magnesium oxide (MgO) in Ibam was studied in DFT-r2SCAN, where its average phonon frequency of the Mg atoms equals 360 cm⁻¹ and its average phonon frequency of the O atoms equals 452 cm⁻¹. the strontium copper phosphide SrCuP in P63/mmc was studied in DFT-r2SCAN, where its average phonon frequency of the Sr atoms equals 121 cm⁻¹, its average phonon frequency of the Cu atoms equals 140 cm⁻¹ and its average phonon frequency of the P atoms equals 245 cm⁻¹. AlSiSe3 in P-31m was studied in r²SCAN+rVV10, where its average phonon frequency of the Al atoms equals 243 cm⁻¹, its average phonon frequency of the Si atoms equals 381 cm⁻¹ and its average phonon frequency of the Se atoms equals 151 cm⁻¹. GaSiTe3 in P-31m was studied in r²SCAN+rVV10, where its average phonon frequency of the Ga atoms equals 109 cm⁻¹, its average phonon frequency of the Si atoms equals 333 cm⁻¹ and its average phonon frequency of the Te atoms equals 99 cm⁻¹. SnTeSe in C2/m was studied in r²SCAN+rVV10, where its average phonon frequency equals 115 cm⁻¹, its θ_D (from mean phonon frequency) equals 221 K, its largest gap in the vibrational density of states (VDOS) equals 0 cm⁻¹, its ZPVE equals 21.4 meV/atom and its isochoric specific heat capacity (298 K) equals 0.223 J g⁻¹ K⁻¹. Within DFT-r2SCAN, the zinc scandium aluminum sulfide ZnScAlS4 in Imma is found to have an average phonon frequency of the Zn atoms of 141 cm⁻¹, an average phonon frequency of the Sc atoms of 222 cm⁻¹, an average phonon frequency of the Al atoms of 256 cm⁻¹ and an average phonon frequency of the S atoms of 259 cm⁻¹. Within DFT-r2SCAN, CuAlGeS4 in I-4 is found to have an average phonon frequency of the Cu atoms of 116 cm⁻¹, an average phonon frequency of the Al atoms of 327 cm⁻¹, an average phonon frequency of the Ge atoms of 207 cm⁻¹ and an average phonon frequency of the S atoms of 267 cm⁻¹. Within DFT-r2SCAN, hexagonal praseodymium hydroxide is found to have an average phonon frequency of the Pr atoms of 143 cm⁻¹, an average phonon frequency of the O atoms of 369 cm⁻¹ and an average phonon frequency of the H atoms of 1577 cm⁻¹. Within DFT-r2SCAN, Na2PtF6 in P321 is found to have an average phonon frequency of the Na atoms of 195 cm⁻¹, an average phonon frequency of the Pt atoms of 188 cm⁻¹ and an average phonon frequency of the F atoms of 317 cm⁻¹. the magnesium nickel boride MgNi3B2 in P6422 was studied in DFT-r2SCAN, where its average phonon frequency of the Mg atoms equals 245 cm⁻¹, its average phonon frequency of the Ni atoms equals 233 cm⁻¹ and its average phonon frequency of the B atoms equals 528 cm⁻¹. FeVSbO6 in P42nm was studied in r²SCAN+U, where its average phonon frequency of the Fe atoms equals 245 cm⁻¹, its average phonon frequency of the V atoms equals 307 cm⁻¹, its average phonon frequency of the Sb atoms equals 233 cm⁻¹ and its average phonon frequency of the O atoms equals 466 cm⁻¹. Within DFT-r2SCAN, Cs2CaF4 in I4/mmm is found to have an average phonon frequency of the Cs atoms of 63 cm⁻¹, an average phonon frequency of the Ca atoms of 250 cm⁻¹ and an average phonon frequency of the F atoms of 199 cm⁻¹.